* BaTiO3 (C2221), Se substituting for O (site 3 of 5), 1 in 18: hybrid DFT (HSE06) computed maximum bandgap in the neighbourhood of the Fermi energy 2.052 eV, computed gap between the highest occupied and lowest unoccupied levels 2.052 eV; vs measured: undoped BaTiO3 (perovskite, P4mm): band gap = 3.3 eV (approximate)
* hexagonal PuIrSn (P-62m, #189): DFT (r2SCAN) shortest Ir–Sn distance 2.77 Å, shortest Pu–Ir distance 3.02 Å
* HfGeO4 (I41/amd): DFT (r2SCAN) electron polaron coupling constant α 1.75, Eb (electron polaron) 126 meV, polaron effective mass m*p (electron) 0.67 m0, hole Fröhlich parameter αh 4.46, polaron binding energy Ep (holes) 334 meV, effective longitudinal optical phonon frequency 70 meV
* tetragonal Sc4Ni3Ga16 (P4/mmm, #123): DFT (r2SCAN) shortest Ni–Ga distance 2.34 Å, first-neighbor distance r(Ga–Ga) 2.58 Å, shortest Sc–Ga distance 2.87 Å